First-principles data

Fe5B2Si [I4/mcm, tetragonal], Be on the Si site, site fraction 1/4 by HISS -> density of states within about 0.4 eV of the Fermi level 0.221 states/eV per atom, spin polarisation near the Fermi level -19.85 %, net spin moment of the cell 52.13 μB, largest spin moment on one atom 2.968 μB
Ru2Cu7Al3 intermetallic [I-4m2, tetragonal], biaxial ε_∥ = +1%, (001) plane by DFT (PBEsol) -> density of states within about 0.4 eV of the Fermi level 0.459 states/eV per atom, spin polarisation near the Fermi level -2.41 %, largest spin moment on one atom 0.165 μB, energy relative to the unstrained cell 0.569 meV/atom, mean in-plane stress, positive in tension 0.688 GPa
AuNi2In intermetallic [F222, orthorhombic] by r2SCAN meta-GGA -> density of states within about 0.4 eV of the Fermi level 0.817 states/eV per atom, highest zone-centre vibration of the computed cell 211.4 cm⁻¹
Mg6La2Si3 [P31m], neutral Mg vacancy (7-fold site), 66-atom cell by HLE17 (remark: doubtful) -> density of states within about 0.4 eV of the Fermi level 0.719 states/eV per atom
Hf3NbV8 [Cm], neutral Hf vacancy (next to 3 Hf, 1 Nb and 12 V), 36-atom cell by BEEF-vdW -> density of states within about 0.4 eV of the Fermi level 1.509 states/eV per atom
ordered Ga2.5Al1.5N3As [P3m1, trigonal], neutral vacancy on the N sublattice (site 3 of 6), 48-atom supercell by SCAN+rVV10 -> density of states within about 0.4 eV of the Fermi level 0.140 states/eV per atom
La2Pt4GaAl3 [P-4m2], neutral Al vacancy (5-fold site), 40-atom cell by MVS -> density of states within about 0.4 eV of the Fermi level 0.628 states/eV per atom
lanthanum cobalt iridium germanide (La2CoIrGe2) [P-4m2, tetragonal] by PBEsol+SOC -> density of states within about 0.4 eV of the Fermi level 0.734 states/eV per atom, largest spin moment on one atom 0.670 μB, largest orbital moment on one atom, in size 0.002 μB
TaPd [P4/nmm], Mo substituting for Ta, 1 in 16 by r2SCAN meta-GGA -> density of states within about 0.4 eV of the Fermi level 0.619 states/eV per atom
SrPd4Ag intermetallic [F-43m, cubic] by r²SCAN+SOC -> density of states within about 0.4 eV of the Fermi level 0.593 states/eV per atom
Cu3AsS4 [P-43m, cubic], Be on the As site, site fraction 1/4 by r2SCAN meta-GGA -> density of states within about 0.4 eV of the Fermi level 0.461 states/eV per atom
L10 MnIr [P4/mmm, tetragonal] by r²SCAN+SOC -> density of states within about 0.4 eV of the Fermi level 1.071 states/eV per atom, largest spin moment on one atom 3.403 μB, largest orbital moment on one atom, in size 0.093 μB
Ag5Cu3 intermetallic [P4/mmm, tetragonal], Au on the Ag site (site 2 of 3), site fraction 1/20 by HSE06 hybrid DFT -> density of states within about 0.4 eV of the Fermi level 0.244 states/eV per atom
lanthanum copper silicide (La2Cu3Si) [P63/mmc, hexagonal] by SOGGA -> density of states within about 0.4 eV of the Fermi level 0.459 states/eV per atom
NpSi2 (neptunium disilicide) [C2/c, monoclinic], Ta on the Np site, site fraction 1/8 by HSE06 hybrid DFT -> density of states within about 0.4 eV of the Fermi level 0.397 states/eV per atom, spin polarisation near the Fermi level -3.01 %, net spin moment of the cell 4.184 μB, largest spin moment on one atom 3.550 μB
C14 Cr2Ti, -3% equibiaxial strain in (0001), other strain components zero by optB88-vdW -> density of states within about 0.4 eV of the Fermi level 0.809 states/eV per atom
V2HfNb3GeSi2 [Amm2, orthorhombic] by DFT (PBEsol) -> density of states within about 0.4 eV of the Fermi level 0.780 states/eV per atom, spin polarisation near the Fermi level 4.75 %, largest spin moment on one atom 0.476 μB, energy of mixing from Nb3Hf3GeSi2 and Nb3V3GeSi2 in the P-62m structure 25.81 meV/atom
tungsten vanadium tin selenide (W2VSnSe8) [P3m1, trigonal], in the unit cell of W2VSnS8 by HSE06 hybrid DFT -> density of states within about 0.4 eV of the Fermi level 0.270 states/eV per atom
ordered HfIrCoIn0.5Ga0.5 [P-4m2, tetragonal], P-4m2 configuration, 100% heteroatomic pairs by r2SCAN meta-GGA -> density of states within about 0.4 eV of the Fermi level 0.278 states/eV per atom, spin polarisation near the Fermi level 74.74 %, largest spin moment on one atom 1.284 μB
Al2Hf8C3N3 [P-3m1, trigonal], neutral vacancy on the Hf sublattice (next to 3 C), 48-atom supercell by DFT (PBEsol) -> density of states within about 0.4 eV of the Fermi level 0.294 states/eV per atom
ordered Ga0.875Al0.125Te [P3m1, trigonal], in the unit cell of Ga7AlSe8 by vdW-DF2 -> density of states within about 0.4 eV of the Fermi level 0.044 states/eV per atom
NbMoSn4 intermetallic [I4/mcm, tetragonal], Pb on the Sn site, site fraction 1/16 by optB88-vdW -> density of states within about 0.4 eV of the Fermi level 0.612 states/eV per atom
Ta5BGe3 [P63/mcm, hexagonal] by SOGGA -> density of states within about 0.4 eV of the Fermi level 0.426 states/eV per atom
Ru4Rh5 intermetallic [I4/mmm, tetragonal] by MS2 -> density of states within about 0.4 eV of the Fermi level 0.967 states/eV per atom
silver zinc fluoride (Ag2Zn2F7) [C2/m, monoclinic] by r2SCAN meta-GGA (remark: doubtful: the average over energy may be far from the value at the Fermi level itself, and can even change the other way) -> density of states within about 0.4 eV of the Fermi level 0.375 states/eV per atom
zirconium titanium nitride (ZrTi5N6) [P4/mmm, tetragonal] by DFT (PBEsol) -> density of states within about 0.4 eV of the Fermi level 0.398 states/eV per atom
In6NPSb4 [Pmm2, orthorhombic], neutral vacancy on the In sublattice (next to 2 P and 2 Sb), 24-atom supercell by HSE06 hybrid DFT -> density of states within about 0.4 eV of the Fermi level 0.340 states/eV per atom
A15 V3Au [Pm-3n] by r2SCAN meta-GGA -> density of states within about 0.4 eV of the Fermi level 1.355 states/eV per atom
ordered Sr0.5Ca0.5YAu2Zn2 [C2/m, monoclinic], biaxial ε_∥ = +1.2%, (001) plane by vdW-DF-cx (remark: doubtful: the average over energy may be far from the value at the Fermi level itself, and can even change the other way) -> density of states within about 0.4 eV of the Fermi level 0.614 states/eV per atom
Cs2Cd2SbBi [P4mm, tetragonal] by OFR2 (remark: doubtful: the k-mesh, or the interpolation on it, may be too coarse) -> density of states within about 0.4 eV of the Fermi level 0.140 states/eV per atom
TaSi2 [P3212], Ru substituting for Si, 1 in 18 by DFT (PBEsol) -> density of states within about 0.4 eV of the Fermi level 0.381 states/eV per atom
barium gallium oxide (Ba3GaO) [Pm-3m, cubic] by HSE06 hybrid DFT -> density of states within about 0.4 eV of the Fermi level 0.707 states/eV per atom, highest zone-centre vibration of the computed cell 280.8 cm⁻¹